DFT results

r²SCAN+U run on Cu2(SeO3)2·H2O in P21/c finished: cell volume (52 atoms) = 618.3 Å³
DFT-PBE run on Zn4SnSeTe4 in P4mm, No. 99 finished: conventional cell volume (10 atoms) = 285.5 Å³
DFT-PBE run on AlGa3Sb4 in P-43m, No. 215 finished: cell volume = 240.4 Å³, number of formula units Z = 1
DFT-HSE06 run on ScAlN2 in P3m1 finished: unit cell volume = 44.88 Å³, number of formula units Z = 1
PET-MAD-S 1.6 (machine-learned potential) run on WNbGe2Si2 in P4mm, No. 99 finished: cell volume = 88.32 Å³, number of atoms in the cell = 6, volume per atom = 14.72 Å³
optB88-vdW run on vacancy-ordered double perovskite Cs2PtCl6 finished: unit cell volume = 1054 Å³, number of atoms in the cell = 36
DFT-PBEsol run on HfCr2AlC2 in P6_3/mmc, No. 194 finished: unit cell volume (Z = 2) = 139.0 Å³
DFT-r2SCAN run on ScGeBO5 in P3_1, No. 144 finished: conventional cell volume = 247.9 Å³, number of formula units Z = 3, volume per atom = 10.33 Å³
SevenNet-l3i5 (machine-learned potential) run on NbPO5 in Cc (remark: doubtful: the cell's symmetry or starting geometry may have kept it from a lower structure) finished: unit cell volume (28 atoms) = 333.1 Å³, volume per atom = 11.90 Å³
HISS run on spinel Ni2GeO4 finished: cell volume V (56 atoms) = 549.9 Å³
PET-OMAD-S (machine-learned potential) run on RhSn2 in Fm-3m finished: cell volume V (Z = 4) = 251.9 Å³
TM run on RbAg2H2F in I4/mmm finished: unit cell volume (12 atoms) = 189.3 Å³, volume per atom = 15.78 Å³
PET-OMAD-S (machine-learned potential) run on ZnCd3Te4 in P-43m, No. 215 finished: volume of the unit cell = 260.7 Å³, number of atoms in the cell = 8, volume per atom = 32.58 Å³
r²SCAN-L run on Zr3Ti3Ga2 in P-6m2, No. 187 finished: unit cell volume = 148.2 Å³, number of formula units Z = 1
PET-OMat-S (machine-learned potential) run on CaGe2 in P6/mmm, No. 191 finished: unit cell volume = 70.83 Å³, number of atoms in the cell = 3, volume per atom = 23.61 Å³
DFT-r2SCAN run on Ta4NbSi3 in I4/mcm, No. 140 finished: volume of the conventional unit cell (32 atoms) = 505.0 Å³